Computed values

Q: What does HSE06 give for TlZnInCl4 (P21/m)?
A: The computed direct band gap is 3.98 eV, the computed energy gap including spin-orbit interaction is 3.67 eV and the computed minimum vertical band gap in the presence of SOC is 3.76 eV.

Q: What does r²SCAN+rVV10 give for LiSnAsF6 (P3)?
A: The energy spacing of the two uppermost valence bands is 1.62 eV.

Q: What does optPBE-vdW give for Mg on the Ti site (MgTi) (14-fold site) in Ti2Ni (Fd-3m) (substituted fraction x = 1/16)?
A: The DOS within ~0.4 eV of EF is 1.409 states/eV per atom.

Q: What does HSE06 give for Ti on the Zr site complexed with a missing Zr atom (TiZr–VZr) in baddeleyite (zirconium dioxide) (remark: some electrons of Ti_Zr–v_Zr(-5) may be the host's own; Ti_Zr–v_Zr(-5) may not be converged; Ti_Zr–v_Zr can rearrange into a lower defect; shallow levels aren't counted)?
A: The lower limit of the stable charge-state range is -5 e.

Task: estimate the r2SCAN result for Hg4S2SeTe (Cm) (lattice parameters set to Pb4S2SeTe values).
Answer: lowest zone-center optical phonon frequency (negative if imaginary) -120.2 cm⁻¹

Q: What does r2SCAN give for Li5Zr3S8 (R-3m)?
A: The Vzz(Zr) is 3.73 ×10²¹ V/m², the Zr-site field-gradient asymmetry parameter is 0.07, the Zr quadrupolar coupling magnitude is 15.9 MHz and the Zr NQR frequency ν_NQR (highest line) is 4.76 MHz.

Q: What does r²SCAN+rVV10 give for C34H26O4 (P-1)?
A: The electron effective mass me* at 12° from a is 3.5 m_e, the electron effective mass at 11° from the b axis is 9.5 m_e and the effective electron mass at 2° to the ab-plane normal is 25 m_e.

Task: estimate the r²SCAN+rVV10 result for Bi2Te2Se(0001)/CaF2(111).
Answer: work per unit area to separate the interface into two free surfaces 0.204 J m⁻², shortest film–substrate distance 3.19 angstrom and interface dipole Δ 0.113 eV

Task: estimate the r2SCAN result for Sc4Pd2CuZn (R-3m).
Answer: 3d orbital population per Zn atom (occupied states) 9.9 and occupied Zn 3d band centre relative to EF -7.32 eV

Task: estimate the r2SCAN result for Tb3InN (Pm-3m).
Answer: average on-site force constant of Tb 122 N/m, average on-site force constant of In 75 N/m and average on-site force constant of N 134 N/m

Task: estimate the r2SCAN result for Cs4Zn2PbGe (Amm2).
Answer: me* 0.36 m_e

Task: estimate the r2SCAN result for Y5Mg4Ru4 (I4/m).
Answer: CIE L* 81, CIE a* 2, b* value -1 and chroma (C*ab) 2